Calculated properties

When TiNbAlC in P-3m1 is calculated with DFT (r2SCAN), the volume of the conventional unit cell (Z = 2) is 113.8 Å³ and the volume per atom is 14.22 Å³.
We ran DFT (PBEsol) on antiperovskite La3InC and found that its volume of the conventional unit cell (Z = 1) is 138.1 Å³.
When Ba3MgON2 in P4/mmm is calculated with DFT (r2SCAN), the unit cell volume is 161.2 Å³ and the number of atoms in the cell is 7.
We ran DFT (r2SCAN) on antimony trioxide (Sb2O3) in P4_2/mcm and found that its volume of the conventional unit cell is 146.5 Å³ and its number of atoms in the cell is 10.
When Mn2CuAl in P4/nmm is calculated with r²SCAN+rVV10, the unit cell volume is 105.8 Å³ and the number of formula units Z is 2.
When titanium monosilicide (TiSi) in C2/c is calculated with OFR2, the unit cell volume (Z = 4) is 117.0 Å³.
When Li3BiMg2O6 in Fddd is calculated with r²SCAN+rVV10, the conventional cell volume (Z = 8) is 939.8 Å³ and the volume per atom is 9.790 Å³.
When YAlN2 in I-42d is calculated with DFT (r2SCAN), the conventional cell volume is 203.8 Å³ and the number of formula units Z is 4.
When PtCu7 in Fm-3m is calculated with DFT (r2SCAN), the conventional cell volume is 385.0 Å³, the number of atoms in the cell is 32 and the volume per atom is 12.03 Å³.
We ran DFT (PBEsol) on Ti3HfCN3 in P4/mmm and found that its conventional cell volume (Z = 1) is 80.60 Å³.
When Pb3S2Te in Immm is calculated with DFT (PBEsol), the conventional cell volume is 339.4 Å³ and the number of formula units Z is 2.
When Fe3Pt4Si in I4/mmm is calculated with PET-OMat-S (machine-learned potential), the conventional cell volume (Z = 2) is 222.9 Å³ and the volume per atom is 13.93 Å³.
When Al2Ga2Sb3Bi in Pmm2 is calculated with PBE+D3(BJ), the volume of the unit cell (Z = 1) is 238.7 Å³ and the volume per atom is 29.83 Å³.
When GeGaBiSe in P3m1 is calculated with HSE06+D3, the volume of the unit cell is 114.9 Å³ and the number of formula units Z is 1.
When La2CoGa in Cmcm is calculated with DFT (r2SCAN), the cell volume V (Z = 4) is 397.9 Å³.
We ran PBE+D4 on In3AlAsSb3 in R3m and found that its unit cell volume (hexagonal axes, 24 atoms) is 611.0 Å³.
When Zn8Se2TeS5 in Pm is calculated with PET-MAD-S 1.6 (machine-learned potential), the volume of the unit cell is 342.4 Å³ and the number of atoms in the cell is 16.
When ScSbSe2Te in R3m is calculated with DFT-LDA, the volume of the conventional unit cell (hexagonal axes) is 385.7 Å³ and the number of formula units Z is 3.
When Mn4FeGe3 in P-31m is calculated with DFT (r2SCAN), the unit cell volume is 221.8 Å³ and the number of formula units Z is 2.
When Tl2SnB6O12 in R-3 is calculated with DFT (r2SCAN), the cell volume (hexagonal axes) is 773.0 Å³ and the number of atoms in the cell is 63.
We ran DFT (PBEsol) on In2AlP2As in I-4m2 and found that its unit cell volume (Z = 2) is 292.8 Å³.
When SnGe2Si2 in C2/m is calculated with r²SCAN+rVV10, the unit cell volume is 468.0 Å³ and the number of formula units Z is 4.
When FeN3O3Br in P6_3mc is calculated with rVV10, the volume of the unit cell is 277.5 Å³ and the number of atoms in the cell is 16.
We ran DFT (PBEsol) on CoZn in Pmma and found that its cell volume V (Z = 2) is 46.36 Å³.
We ran r²SCAN+D3(BJ) on SrAg2GaSn in Imm2 and found that its conventional cell volume is 230.0 Å³ and its number of atoms in the cell is 10.
We ran DFT-LDA on NbAu in P4/mmm and found that its unit cell volume is 33.21 Å³, its number of formula units Z is 1 and its volume per atom is 16.61 Å³.
We ran vdW-DF3-opt1 on ReRh2 in Cmcm and found that its unit-cell volume (Z = 4) is 166.5 Å³.
We ran DFT (r2SCAN) on TaNbAuN in Cmcm and found that its cell volume V is 226.7 Å³, its number of formula units Z is 4 and its volume per atom is 14.17 Å³.
We ran DFT (r2SCAN) on wurtzite indium phosphide in P6_3mc and found that its unit cell volume (4 atoms) is 103.0 Å³.
We ran DFT (r2SCAN) on LaCo in R-3m and found that its volume of the unit cell (hexagonal axes, Z = 6) is 309.0 Å³.
We ran DFT (r2SCAN) on Cr4Al11 in P-1 and found that its volume of the unit cell is 218.2 Å³, its number of formula units Z is 1 and its volume per atom is 14.54 Å³.
When C6H8Cl4N4Pd in P2_1/c is calculated with r²SCAN+rVV10, the unit cell volume (46 atoms) is 544.2 Å³.